We ran DFT (r2SCAN) on Ra2InPaO6 in Fm-3m and found that its bulk modulus B_0 is 133 GPa.

We ran r²SCAN + SOC on Ni3Rh2Ir2 in C2/m and found that its magnetic anisotropy energy density is 2.71 MJ/m³, its magnetic anisotropy ΔE is 0.50 meV per magnetic atom, its magnetic hardness parameter is 5.08, its theoretical limit of the magnetic energy product (BH)_max is 26 kJ/m³ and its spin magnetization μ₀M is 0.36 T.

We ran r²SCAN+rVV10 with HSE06 band edges on V on Cd's site in Cd4Te3S in Pmm2 (site 1b at 0 0.5 0.06, in the growth that favours it most) and found that its formation energy with the Fermi level at midgap is 1.48 eV.

When tetragonal TaRhGa2 in P4/mmm, No. 123 is calculated with DFT (r2SCAN), the 5d-projected local density of states at the Fermi level per eV per tantalum atom is 0.51, the 4d-projected local density of states at the Fermi level per eV per rhodium atom is 0.41, the 4s-projected local density of states at the Fermi level per eV per gallium atom is 0.025 and the 4p-projected local density of states at the Fermi level per eV per gallium atom is 0.13.

We ran hybrid DFT (HSE06) on orthorhombic HgZn3Se3Te in Pmm2, No. 25 and found that its lowest optical phonon frequency at Γ (imaginary shown as negative) is 32.22 cm^-1.

We ran DFT (r2SCAN) on tetragonal Sr2PtN2 in I4/mmm, No. 139 and found that its dE_g/dP is -11.4 meV/GPa, its calculated band-gap deformation potential dE_g/d ln V is 0.87 eV, its calculated direct band gap deformation potential ∂E_g,dir/∂ln V is 0.73 eV, its logarithmic derivative of the magnetic moment with respect to volume is 0.22 and its bulk modulus is 76.1 GPa.

When TlBaVSe4 in P21/m is calculated with r²SCAN+rVV10, the principal EFG component V_zz at the Tl site is 2.10 ×10²¹ V/m², the electric field gradient asymmetry η at the thallium nucleus is 0.03, the principal EFG component V_zz at the Ba site is -5.76 ×10²¹ V/m², the electric field gradient asymmetry η at the barium nucleus is 0.73, the size of the Ba NMR quadrupolar coupling C_Q is 32.9 MHz and the highest zero-field quadrupole resonance frequency of the Ba nuclei is 17.8 MHz.

We ran GLLB-SC on cubic CsPbCl3 in Pm-3m, No. 221 (cell parameters taken from CsPbBr3) and found that its hole effective mass m_h* harmonically averaged over directions is 0.340 mₑ.

We ran r²SCAN+rVV10 on amorphous La46Hf37Zr17 oxide (remark: a learned potential made the glass) and found that its electronic dielectric constant is 4.37 and its ε_s is 24.6.

We ran r²SCAN with HSE06 band edges on a H_i center in tetragonal BaMo4O8(PO4)2 in I-42m, No. 121 and found that its unpaired electron number in the q = +1 state is 0.00, its unpaired electron number in the q = 0 state is 1 and its unpaired electron number in the q = -1 state is 0.00.

We ran DFT (r2SCAN) on rhombohedral Ta2V3Co in R-3m, No. 166 and found that its magnetic moment on the tantalum atom is 0.03 μB, its magnetic moment on the vanadium atom is 0.13 μB and its magnetic moment on the cobalt atom is 1.12 μB.

When monoclinic In3GaTeSe2S in P2/m, No. 10 (+2.25% shear deformation between [100] and [010]) is calculated with MACE-MPA-0+D3(BJ) (machine-learned potential), the E_strained − E_unstrained is 0.889 meV per atom and the shear stress τ is 0.436 GPa.